Formula; Space group; Method; Result
BaSrMgP2; Cmc21; r²SCAN+rVV10; "effective mass of holes in the c direction 0.65 m_e; m*_h,a 0.66 m_e; effective mass of holes in the b direction 1.4 m_e"
SnTlCsS3; P-1; r²SCAN+rVV10; "hole effective mass at 14° from the a axis 1.0 m_e; m*_h (18° off [10−1]) 2.3 m_e; hole effective mass at 15° from the normal to the ac plane 2.3 m_e"
VPaKO4; Imma; r²SCAN+U; "effective mass of holes in the c direction 27 m_e; m*_h,a 36 m_e; effective mass of holes in the b direction 36 m_e"
Cd2LuSbO6; R3; DFT (r2SCAN); "basal-plane hole effective mass 3.3 m_e; effective mass of holes in the c direction 6.1 m_e"
HfCe2Cs2S6; C2/m; r²SCAN+rVV10; "effective mass of holes in the b direction 28 m_e; m*_h,a 34 m_e"
ScInSnCl6; P312; r²SCAN+rVV10; "basal-plane hole effective mass 1.2 m_e; effective mass of holes in the c direction 4.0 m_e"
Ta3GdO9; Pnma; DFT (r2SCAN); "effective mass of holes in the c direction 2.1 m_e; effective mass of holes in the b direction 2.6 m_e; m*_h,a 2.7 m_e"
BiSrRaI; R3m; r²SCAN+rVV10; "basal-plane hole effective mass 1.8 m_e; effective mass of holes in the c direction 2.7 m_e"
Rb2TlBr5; I4mm; r²SCAN+rVV10; "basal-plane hole effective mass 1.1 m_e; effective mass of holes in the c direction 10 m_e"
SrMg2O3; Immm; DFT (r2SCAN); "effective mass of holes in the b direction 0.58 m_e; effective mass of holes in the c direction 1.9 m_e; m*_h,a 2.2 m_e"
VInSbO6; C2/c; r²SCAN+U; "effective mass of holes in the b direction 4.9 m_e; hole effective mass at 18 degrees from the crystallographic c direction 5.0 m_e; hole mass 18° off the bc-plane normal 10 m_e"
Ni3PoO6; R3; r²SCAN+U; "basal-plane hole effective mass 3.8 m_e; effective mass of holes in the c direction 3.5 m_e"
Fr5RbH6; C2/m; r²SCAN+rVV10; "hole effective mass at 3° from the a axis 0.66 m_e; m_h at 3° to the (001) plane normal 0.70 m_e; effective mass of holes in the b direction 0.72 m_e"
NH4VO2(SO4)·3H2O; P21; r²SCAN+rVV10; effective mass of holes in the b direction 28 m_e
ZnSb4N6H18S7; P-1; r²SCAN+rVV10; "hole effective mass at 13° from the a axis 4.2 m_e; hole effective mass at 16° from the normal to the ac plane 5.0 m_e; hole effective mass at 10 degrees from the crystallographic c direction 16 m_e"
CdBiLiF6; P-31c; DFT (r2SCAN); "basal-plane hole effective mass 1.7 m_e; effective mass of holes in the c direction 1.2 m_e"
CuLaSrTe3; Cmcm; r²SCAN+rVV10; "effective mass of holes in the c direction 0.78 m_e; m*_h,a 0.99 m_e; effective mass of holes in the b direction 1.3 m_e"
VPaO5; C2/c; DFT (r2SCAN); "effective mass of holes in the c direction 1.1 m_e; hole effective mass perpendicular to the bc plane 8.7 m_e; effective mass of holes in the b direction 10 m_e"
Cs2Sb3O13P3; P-1; DFT (r2SCAN); "m*_h (16° off [110]) 4.8 m_e; m*_h (4° off [1−10]) 6.7 m_e; m_h at 5° to the (001) plane normal 33 m_e"
MnZnMg6O8; P4/mmm; r²SCAN+U; basal-plane hole effective mass 1.7 m_e
MnCsF4; P4/n; r²SCAN+U; "basal-plane hole effective mass 3.4 m_e; effective mass of holes in the c direction 6.8 m_e"
CsCdScO3; Cmcm; DFT (r2SCAN); "m*_h,a 1.1 m_e; effective mass of holes in the c direction 1.3 m_e; effective mass of holes in the b direction 9.0 m_e"
BiBaS2F; P4/nmm; r²SCAN+rVV10; "basal-plane hole effective mass 0.33 m_e; effective mass of holes in the c direction 37 m_e"
TlBeCrS3; Cmcm; DFT (r2SCAN); "effective mass of holes in the c direction 0.47 m_e; effective mass of holes in the b direction 0.47 m_e; m*_h,a 1.6 m_e"
MnTl3Cl6; P-1; r²SCAN+U+rVV10; "m*_h (8° off [110]) 0.95 m_e; hole mass 20° off the bc-plane normal 1.8 m_e"
Cu6GeMoS8; P63mc; DFT (r2SCAN); "basal-plane hole effective mass 1.7 m_e; effective mass of holes in the c direction 1.3 m_e"
ZnAg2F8; P4/mcc; DFT (r2SCAN); "basal-plane hole effective mass 2.9 m_e; effective mass of holes in the c direction 2.8 m_e"
Sc2CuNaSe4; Cmcm; DFT (r2SCAN); "m*_h,a 0.28 m_e; effective mass of holes in the c direction 1.2 m_e; effective mass of holes in the b direction 2.6 m_e"
MnHg2TlCl8; P-1; r²SCAN+U+rVV10; "m*_h (11° off [1−11]) 5.8 m_e; m*_h (24° off [011]) 6.5 m_e; m*_h (23° off [10−1]) 20 m_e"
CdErCsTe3; Cmcm; r²SCAN+rVV10; "m*_h,a 0.21 m_e; effective mass of holes in the c direction 0.99 m_e; effective mass of holes in the b direction 2.4 m_e"
C8H11ClN4S; P-1; r²SCAN+rVV10; "m*_h (10° off [1−1−1]) 1.8 m_e; hole mass 17° off the bc-plane normal 3.0 m_e; m*_h (6° off [01−1]) 5.2 m_e"
CsTeSe3; P21/c; r²SCAN+rVV10; "effective mass of holes in the b direction 0.28 m_e; m*_h (4° off [101]) 0.37 m_e; m*_h (28° off [10−1]) 2.3 m_e"